Calculated properties

r2SCAN+rVV10 run on a-Si-Zn-O (cation ratio Si:Zn = 72:28) (remark: a learned potential made the glass) finished: electronic dielectric constant = 2.37, εs = 5.64
r2SCAN+rVV10 run on a-Hf-Sr-Ta-O (cation ratio Hf:Sr:Ta = 58:31:11) (remark: a learned potential made the glass) finished: electronic dielectric constant = 3.86, εs = 17.5
r2SCAN+rVV10 run on a-Ta-Zr-Ba-O (cation ratio Ta:Zr:Ba = 60:32:8) (remark: a learned potential made the glass) finished: electronic dielectric constant = 4.45, εs = 21.0
r2SCAN+rVV10 run on a-Sn-Ga-Al-O (cation ratio Sn:Ga:Al = 40:36:24) (remark: a learned potential made the glass) finished: electronic dielectric constant = 3.71, εs = 13.4
r2SCAN+rVV10 run on a-Zr-Hf-Y-Ti-O (cation ratio Zr:Hf:Y:Ti = 47:29:19:5) (remark: a learned potential made the glass) finished: electronic dielectric constant = 4.51, εs = 24.3
r2SCAN+rVV10 run on a-Zr-Al-O (cation ratio Zr:Al = 70:30) (remark: a learned potential made the glass) finished: electronic dielectric constant = 4.19, εs = 18.7
r2SCAN+rVV10 run on amorphous silicon-carbon-oxygen-hydrogen (44 at.% Si, 26 at.% C, 6 at.% O and 24 at.% H, density 2.116 g/cm³) (remark: a learned potential made the glass) finished: electronic dielectric constant = 5.86, εs = 8.48
r2SCAN+rVV10 run on a-Ta-Si-O (cation ratio Ta:Si = 72:28) (remark: a learned potential made the glass) finished: electronic dielectric constant = 3.57, εs = 12.8
r2SCAN+rVV10 run on amorphous tin-germanium-sulfur (14 at.% Sn, 32 at.% Ge and 54 at.% S) (remark: a learned potential made the glass) finished: electronic dielectric constant = 9.02, εs = 24.7
r2SCAN+rVV10 run on amorphous Zn56Ge24In20 oxide (remark: a learned potential made the glass) finished: electronic dielectric constant = 3.91, εs = 13.4
r2SCAN+rVV10 run on amorphous Hf58Y20Nb16Zr6 oxide (remark: a learned potential made the glass) finished: electronic dielectric constant = 4.45, εs = 22.2
r2SCAN+rVV10 run on a-Hf29Si5.7Zr3O36.1N26.2 (remark: a learned potential made the glass) finished: electronic dielectric constant = 5.38, εs = 23.0
r2SCAN+rVV10 run on a-Sn-Zn-Ga-O (cation ratio Sn:Zn:Ga = 71:22:7) (remark: a learned potential made the glass) finished: electronic dielectric constant = 4.22, εs = 14.2
r2SCAN+rVV10 run on amorphous Zr94Hf6 oxide (remark: a learned potential made the glass) finished: electronic dielectric constant = 4.77, εs = 24.3
r2SCAN+rVV10 run on a-Ti-Pb-O (cation ratio Ti:Pb = 59:41) (remark: a learned potential made the glass) finished: electronic dielectric constant = 5.23, εs = 29.4
r2SCAN+rVV10 run on amorphous Ti-doped Nb2O5 (24 cation % Ti) (remark: a learned potential made the glass) finished: electronic dielectric constant = 4.78, εs = 27.8
r2SCAN+rVV10 run on amorphous As42Ge18Te40 (remark: a learned potential made the glass) finished: electronic dielectric constant = 15.2, εs = 22.7
r2SCAN+rVV10 run on amorphous Al59Si24Li17 oxide (remark: a learned potential made the glass) finished: electronic dielectric constant = 2.58, εs = 6.95
r2SCAN+rVV10 run on amorphous Sb5Se61S34 (remark: a learned potential made the glass) finished: electronic dielectric constant = 6.82, εs = 8.09
r2SCAN+rVV10 run on a-Al-La-Si-O (cation ratio Al:La:Si = 54:31:15) (remark: a learned potential made the glass) finished: electronic dielectric constant = 3.14, εs = 12.9
r2SCAN+rVV10 run on a-Si23.5Mg20.1O35N21.4 (remark: a learned potential made the glass) finished: electronic dielectric constant = 3.12, εs = 9.11
r2SCAN+rVV10 run on amorphous Si oxynitride with 20% N (remark: a learned potential made the glass) finished: electronic dielectric constant = 2.59, εs = 4.91
r2SCAN+rVV10 run on an amorphous solid of 26.0% H, 37.7% N, 36.4% Si by atoms, at 2.3 g/cm³ (remark: a learned potential made the glass) finished: electronic dielectric constant = 3.82, εs = 6.47
r2SCAN+rVV10 run on a-B0.522N0.478:H (8 at.% H, density 2.924 g/cm³) (remark: a learned potential made the glass) finished: electronic dielectric constant = 5.13, εs = 8.74
r2SCAN+rVV10 run on a-Hf38.1O33.4N28.5 (remark: a learned potential made the glass) finished: electronic dielectric constant = 5.71, εs = 23.2
r2SCAN+rVV10 run on a-Y-Hf-Al-La-O (cation ratio Y:Hf:Al:La = 29:28:25:18) (remark: a learned potential made the glass) finished: electronic dielectric constant = 3.83, εs = 19.4
r2SCAN+rVV10 run on a-Hf-Al-La-Ti-O (cation ratio Hf:Al:La:Ti = 33:25:23:19) (remark: a learned potential made the glass) finished: electronic dielectric constant = 4.06, εs = 18.6
r2SCAN+rVV10 run on a-Ta-Ti-Hf-O (cation ratio Ta:Ti:Hf = 75:14:11) (remark: a learned potential made the glass) finished: electronic dielectric constant = 4.51, εs = 21.5
r2SCAN+rVV10 run on amorphous Sn45Zn40W15 oxide (remark: a learned potential made the glass) finished: electronic dielectric constant = 4.22, εs = 17.2
r2SCAN+rVV10 run on a-Ta-Ge-Zr-O (cation ratio Ta:Ge:Zr = 58:30:12) (remark: a learned potential made the glass) finished: electronic dielectric constant = 3.79, εs = 14.2
r2SCAN+rVV10 run on a-Sn-Si-Al-W-O (cation ratio Sn:Si:Al:W = 74:10:9:7) (remark: a learned potential made the glass) finished: electronic dielectric constant = 3.85, εs = 12.7
r2SCAN+rVV10 run on a-Si21.4Al19O36.4N23.3 (remark: a learned potential made the glass) finished: electronic dielectric constant = 3.18, εs = 7.85